First-principles data

ZrxSi1−xO2 (x = 0.925) in P21/c, randomly substituted solid solution | HSE06 hybrid DFT | calculated band gap with spin-orbit coupling: 5.37 eV
yttrium metaphosphate in Cc, n-type carriers | r²SCAN with spin–orbit coupling | Seebeck coefficient at 900 K (doping 1e+18 per cm³): -562 μV/K | Seebeck coefficient at 900 K (doping 1e+19 per cm³): -364 μV/K | Seebeck coefficient at 900 K (doping 1e+20 per cm³): -178 μV/K
YAgIn in Imm2, spin-paired calculation | r2SCAN meta-GGA | calculated band gap: 0.00 eV
MgCu2Zn6 in Immm | r2SCAN meta-GGA | plasma frequency: 7.67 eV | rms Fermi velocity: 11.2 ×10⁵ m/s | resistivity times mean free path: 9.92 ×10⁻¹⁶ Ω m² | lowest plasma frequency: 7.51 eV | highest plasma frequency: 7.78 eV | resistivity times mean free path along best axis: 9.01 ×10⁻¹⁶ Ω m²